DFT results

NaScS2 (R-3m), -3% uniaxial strain along [11-20]
functional: PBEsol
wavenumber of the lowest-lying optical phonon at the Brillouin zone centre (negative if imaginary): 144.1 1/cm
mean high-frequency relative permittivity: 6.369
long-wavelength refractive index n_∞ averaged over polarisation directions: 2.524

tetragonal Ca8AgPd3 (P422, tetragonal)
functional: PBEsol
wavenumber of the lowest-lying optical phonon at the Brillouin zone centre (negative if imaginary): 14.91 1/cm

tetragonal NbRu2Ni (P4/mmm, tetragonal)
functional: PBEsol
wavenumber of the lowest-lying optical phonon at the Brillouin zone centre (negative if imaginary): 163.0 1/cm

monoclinic VNi2S6 (C2/m, monoclinic)
functional: rVV10
wavenumber of the lowest-lying optical phonon at the Brillouin zone centre (negative if imaginary): -175.9 1/cm